First-principles data

ThSnI6 [P21/m] | r2SCAN+rVV10 | density: 6.07 g/cm³ | energy above competing phases: -5 meV/atom | cohesive energy: 3.39 eV/atom
matlockite-type BiOI | r2SCAN+rVV10 | density: 7.94 g/cm³ | energy above competing phases: -45 meV/atom | cohesive energy: 3.38 eV/atom; vs experimental value: density = 7.92 g/cm³
Cs2AgCrCl6 [R-3m] | r2SCAN+U | density: 3.78 g/cm³ | energy above competing phases: -11 meV/atom
CsScSe2 [R-3m] | r2SCAN+rVV10 | density: 4.85 g/cm³ | energy above competing phases: -28 meV/atom | cohesive energy: 4.46 eV/atom